## Hg3Zn4S7 in I-4m2
PBEsol+D3 results
unit cell volume: 598.3 Å³
number of atoms in the cell: 28
volume per atom: 21.37 Å³

## Li5OsO6 in C2/m
r2SCAN results
unit cell volume: 204.5 Å³
number of formula units Z: 2

## fcc Cu
PBE results
unit cell volume: 48.30 Å³
number of atoms in the cell: 4

## HfC in P63/mmc
PET-OMAD-S (machine-learned potential) results
unit cell volume: 58.60 Å³
number of formula units Z: 2

## CsGaO2 in I-42d
r2SCAN results
unit cell volume: 284.5 Å³
number of atoms in the cell: 16

## orthorhombic AlGe2N3 in #31
r2SCAN results
unit cell volume: 156.2 Å³
number of formula units Z: 2

## rhombohedral Re3HfS4Te4 in #160
r2SCAN results
unit cell volume (hexagonal axes): 833.3 Å³
number of atoms in the cell: 36

## monoclinic In4B in #12
r2SCAN results
unit cell volume: 2761 Å³
number of formula units Z: 24

## tetragonal BaIrGe3 in #107
r2SCAN results
unit cell volume (10 atoms): 213.2 Å³

## cubic LiFe5O8 in #216
r2SCAN results
unit cell volume: 585.2 Å³
number of atoms in the cell: 56

## monoclinic Ag2HgGeSSe3 in #8
r2SCAN results
unit cell volume (Z = 2): 409.1 Å³

## Au3Sn2Sb2 in P-1
PET-MAD-S 1.6 (machine-learned potential) results
unit cell volume: 171.0 Å³
number of formula units Z: 1

## monoclinic K3RbSn2As4 in #8
HSE06 results
unit cell volume (20 atoms): 699.9 Å³

## tetragonal Co3Pt in #139
r2SCAN results
unit cell volume (8 atoms): 97.20 Å³
volume per atom: 12.15 Å³

## Li7Nb8O24 in P1
r2SCAN results
unit cell volume: 426.7 Å³
number of atoms in the cell: 39

## tetragonal InAuSn in #139
PBEsol results
unit cell volume (Z = 4): 271.4 Å³
volume per atom: 22.62 Å³

## rhombohedral FeIr3 in #166
MACE-MPA-0 (machine-learned potential) results
unit cell volume (hexagonal axes): 168.4 Å³
number of formula units Z: 3

## monoclinic Li4Mg in #12
PBEsol results
unit cell volume: 201.2 Å³
number of atoms in the cell: 10

## rhombohedral TaWMoAs3 in #146
PBEsol results
unit cell volume (hexagonal axes, Z = 3): 292.2 Å³
volume per atom: 16.23 Å³

## orthorhombic KCoMn2O6 in #63
r2SCAN+U results
unit cell volume (40 atoms): 534.8 Å³

## tetragonal RuAl in #123
PBEsol results
unit cell volume: 26.36 Å³
number of atoms in the cell: 2

## trigonal ordered Na0.5Li2.5Bi in #156
PET-OMat-S+D3(BJ) (machine-learned potential) results
unit cell volume: 169.2 Å³
number of atoms in the cell: 8

## Zr2Ni2As3 in C2/m
r2SCAN results
unit cell volume: 467.6 Å³
number of atoms in the cell: 28

## trigonal CdZnSSe in #156
PBE results
unit cell volume: 99.62 Å³
number of formula units Z: 1
volume per atom: 24.91 Å³